Calculated properties

Calculations on RhRbS₂ [R3̄m] with DFT-LDA yield a volume of the unit cell (hexagonal axes, 12 atoms) of 237.3 Å³. With r2SCAN+rVV10, we obtain for In₅AgLa [P4/mmm] a volume of the unit cell of 177.5 Å³ and a number of atoms in the cell of 7. With PET-OMat-S (machine-learned potential), we obtain for PbZnS2 [R-3m] a volume of the unit cell (hexagonal axes, Z = 3) of 257.1 Å³ and a volume per atom of 21.42 Å³. With r2SCANh, we obtain for Be₂GeS₄ [I4̄2m] a volume of the unit cell of 245.6 Å³ and a number of atoms in the cell of 14.